Simulation summary

Ta₂RuPtSn₂ (space group #122), at 300 K by r2SCAN -> lattice thermal conductivity within one 100 nm grain (a) 6.6 W/(m K), lattice thermal conductivity within one 100 nm grain (b) 6.6 W/(m K), lattice thermal conductivity within one 100 nm grain (c) 5.8 W/(m K)
CaZnAs (space group C2/m) by r2SCAN -> energy above hull 80 meV/atom, cohesive energy 3.04 eV/atom, density 4.41 g/cm³
AgPb₂TeO₆ (space group #146) by r2SCAN -> nearest neighbours (Te–O) 1.92 Å, nearest neighbours (Ag–O) 2.29 Å, nearest neighbours (Pb–O) 2.39 Å
1L-MoSSe/1L-WTeSe by HSE06 with r²SCAN's spin-orbit shift -> computed lower sheet's gap 1.49 eV, computed upper sheet's gap 1.94 eV